Si40Te39Ge21 glass was studied in r2SCAN+rVV10 (remark: a learned potential made the glass; this method failed its lab check; its conductivities tend to be low), where its AF thermal conductivity at 100 K equals 0.139 W/(m K), its AF thermal conductivity at 150 K equals 0.152 W/(m K), its AF thermal conductivity at 200 K equals 0.157 W/(m K), its AF thermal conductivity at 250 K equals 0.161 W/(m K), its AF thermal conductivity at 400 K equals 0.165 W/(m K) and its AF thermal conductivity at 500 K equals 0.166 W/(m K).
monoclinic CaMgF4 (C2/c) (at T = 600 K) was studied in r2SCAN, where its 100 × F_cubic/F_harmonic at classical thermal displacements equals 27, its percentage of the inverse lifetime of heat-carrying phonons due to four-phonon collisions equals 15 and its coherence contribution to lattice thermal conductivity in percent equals 35.
Within r2SCANh, Zn8Ge6IrNbO24 (P-1) is found to have a calculated SOC-corrected band gap of 1.65 eV, a volumetric mass density of 7.10 g/cm³ and an energy relative to the most stable decomposition products of 128 meV/atom.
Within r2SCAN+U, triclinic V7O13 (P-1) (remark: has imaginary modes) is found to have a lowest phonon frequency ω_min (imaginary shown as negative) of -240 cm⁻¹.